Calculated properties

crystal, space group, functional, remark, result
copper cobalt oxide (CuCo2O3), "R3m, no. 160", r2SCAN+U, -, magnetic moment per formula unit 0.00 μB
magnesium beryllium telluride (MgBe2Te3), "Cmc2_1, no. 36", HSE06 hybrid DFT, -, total magnetic moment 0.00 μB/formula unit
hafnium vanadium carbide (HfVC), "P3m1, no. 156", DFT (PBE), another spin order may be lower, magnetic moment 0.54 μB/formula unit
intermetallic Au2MnSn, "P4/mmm, no. 123", r2SCAN meta-GGA, -, total magnetic moment per formula unit 4.35 μB